DFT results

Crystal & Space group & System & Functional & Median phonon mean free path for heat conduction [nm] & Median vg (heat carriers) [km s⁻¹] & Median relaxation time τ of the heat carriers [ps] \\
\hline
Co2Pt2O7 & Fd-3m & temp. 600 K & r2SCAN+U & 15 & 3.2 & 4.3 \\
In2SnTe & I-42d & temp. 600 K & r2SCAN+rVV10 & 43 & 1.7 & 25 \\
Ba3Ge6O12N2 & P-3 & at 600 K & DFT (r2SCAN) & 5.7 & 2.2 & 2.4 \\
CuPt-type In0.5Ga0.5P & - & temp. 300 K & DFT (r2SCAN) & 330 & 2.5 & 130 \\
CaMg2CrN4 & Pmn21 & temp. 600 K & DFT (r2SCAN) & 33 & 3.9 & 6.6 \\
ZnS & P3m1 & at 300 K & DFT (r2SCAN) & 260 & 2.5 & 94 \\
Sc2CrVO6 & R3 & temp. 300 K & r2SCAN+U & 40 & 4.1 & 8.0 \\
ZnGaON & Pmc21 & at 600 K & DFT (r2SCAN) & 82 & 3.1 & 25 \\
Sr2AgPtO6 & P21/c & temp. 300 K & DFT (r2SCAN) & 15 & 2.3 & 5.4 \\
Y3RuO7 & C2221 & at 300 K & DFT (r2SCAN) & 11 & 3.5 & 3.2 \\
FeInTeO6 & P42nm & temp. 300 K & r2SCAN+U & 70 & 3.5 & 17 \\
Hg2Zn2OF6 & Fd-3m & temp. 300 K & DFT (r2SCAN) & 15 & 1.8 & 8.6 \\